DFT results

r²SCAN+rVV10 run on Cd2SiO4 (Fddd) finished: unit cell volume (Z = 8) = 692.7 Å³
PBEsol+D3(BJ) run on beta-indium(II) selenide finished: conventional cell volume (8 atoms) = 222.6 Å³
HSE run on rhombohedral CaAl₂As₂ (R3̄m) finished: unit cell volume (hexagonal axes, Z = 3) = 349.2 Å³
HSE run on tetragonal Y₂Pd₃ZnSi₄ (P4̄m2) finished: cell volume V (Z = 1) = 170.3 Å³
MACE-MPA-0+D3(BJ) (machine-learned potential) run on rock-salt SrS (Fm-3m) finished: cell volume V = 214.7 Å³, number of formula units Z = 4
GGA-PBEsol run on tetragonal MnZn₆CoN₂ (I4/mmm) (remark: doubtful) finished: unit cell volume = 249.9 Å³, number of formula units Z = 2
PET-OMat-S (machine-learned potential) run on tetragonal Ni₂AuZn (P4/mmm) finished: unit-cell volume (4 atoms) = 52.98 Å³
r²SCAN run on monoclinic NaY(PO₄)F (C2/m) finished: volume of the conventional unit cell = 384.6 Å³, number of atoms in the cell = 32
r²SCAN run on trigonal RbPa₂P₃ (P3̄m1) finished: cell volume V = 159.6 Å³, number of formula units Z = 1
GGA-PBEsol run on CuAl5 (P4/mmm) finished: volume of the unit cell (6 atoms) = 90.96 Å³, volume per atom = 15.16 Å³
r²SCAN+rVV10 run on cubic LiHgIn₃Sb₄ (P4̄3m) finished: unit cell volume = 283.0 Å³, number of formula units Z = 1
r²SCAN run on monoclinic Ca₃Np₂PuN₆ (C2/m) finished: cell volume = 363.1 Å³, number of atoms in the cell = 24
LDA run on RuSe2 (Pa-3) finished: conventional cell volume (Z = 4) = 203.4 Å³
PET-OMAD-S (machine-learned potential) run on monoclinic Ca₃Ag₄In₂ (C2/m) finished: volume of the conventional unit cell = 425.5 Å³, number of atoms in the cell = 18
rev-vdW-DF2 run on monoclinic WGeSiO₆ (P2) finished: unit cell volume (9 atoms) = 151.9 Å³
r²SCAN run on tetragonal RbMnCoAs₂ (I4̄m2) finished: volume of the conventional unit cell = 227.1 Å³, number of formula units Z = 2
EAM (force field) run on monoclinic PdPt₂Ni₁₂ (C2/m) finished: volume of the unit cell (30 atoms) = 351.1 Å³
Stillinger-Weber (force field) run on monoclinic Zn₄TeSeS₂ (Cm) finished: unit cell volume = 366.5 Å³, number of formula units Z = 2, volume per atom = 22.91 Å³
PET-OMat-S (machine-learned potential) run on monoclinic ordered AgInS₀.₅Te₁.₅ (C2) finished: unit cell volume = 516.6 Å³, number of atoms in the cell = 16
GFN1-xTB (tight binding) run on trigonal Ga₂AlP₃ (P3m1) finished: conventional cell volume = 132.7 Å³, number of atoms in the cell = 6
r²SCAN run on Ca23Ge4TeO32 (Amm2) finished: volume of the unit cell = 1681 Å³, number of formula units Z = 2, volume per atom = 14.01 Å³
LDA run on orthorhombic AgAuS (Cmcm) finished: unit-cell volume (12 atoms) = 226.6 Å³
SevenNet-0 (machine-learned potential) run on orthorhombic ErFeC₂ (Amm2) finished: volume of the conventional unit cell = 95.84 Å³, number of atoms in the cell = 8
GGA-PBEsol run on B3 magnesium telluride finished: cell volume V (8 atoms) = 267.0 Å³